Computed values

Cs2TlTiCl6 in P-1 by r²SCAN+U+rVV10 → conventional cell volume (10 atoms) 316.7 Å³
Au2CoSn in P4/mmm by PBEsol → conventional cell volume 68.43 Å³, number of atoms in the cell 4
zinc-blende ZnSe by PET-OMat-S (machine-learned potential) → conventional cell volume 189.1 Å³, number of atoms in the cell 8
Mn13CoIr2 in P4/mmm by MACE-MPA-0 (machine-learned potential) → conventional cell volume (Z = 1) 186.8 Å³, volume per atom 11.67 Å³
2H-ScCuO2 in P6_3/mmc by r²SCAN → conventional cell volume 101.7 Å³, number of formula units Z 2, volume per atom 12.71 Å³
AlBP2 in P-4m2 by r²SCAN → conventional cell volume 63.35 Å³, number of atoms in the cell 4, volume per atom 15.84 Å³
wurtzite InAs in P63mc by PBE+D3(BJ) → conventional cell volume (4 atoms) 114.3 Å³
Ga2Se2Te in I4_1md by HSE06 → conventional cell volume 588.0 Å³, number of formula units Z 4
InGaAl2P4 in P-4m2 by r²SCAN → conventional cell volume 173.4 Å³, number of formula units Z 1
Mo3Al8 in C2/m by r²SCAN → conventional cell volume (22 atoms) 328.1 Å³
Ta3GaC2 in P6_3/mmc by PBEsol → conventional cell volume (Z = 2) 155.5 Å³
Ta6Cr3Fe3C2 in Imm2 by PBE → conventional cell volume 745.4 Å³, number of atoms in the cell 56